Computed values

HSE06 run on trigonal BaSr2MgSi2O8 in #164 finished: electronic permittivity = 3.06, refractive index = 1.75, birefringence = 0.036, reflectance below the gap = 0.074, electronic polarisability = 17.9 Å³ per formula unit